Simulation summary

Al1 Ba12 Cu6 (space group Im-3, cubic); r2SCAN; ΔE_hull 70 meV/atom; cohesive energy 2.70 eV per atom; N(EF) 0.85 per eV per atom; unenhanced Sommerfeld coefficient γ 38.2 mJ/(mol K²); ρ_calc 4.55 g/cm^3
Fe5 Ni1 Rh2 (space group I4/mmm, tetragonal); r2SCAN; ΔE_hull 39 meV/atom; cohesive energy 4.99 eV per atom; N(EF) 0.66 per eV per atom; unenhanced Sommerfeld coefficient γ 12.48 mJ/(mol K²); ρ_calc 9.01 g/cm^3